First-principles data

[HSE06] cubic NdSb (neodymium monoantimonide) (Fm3̄m): S (undoped, 300 K) = -3 μV K⁻¹, S (undoped, 600 K) = -7 μV K⁻¹, S (undoped, 900 K) = -9 μV K⁻¹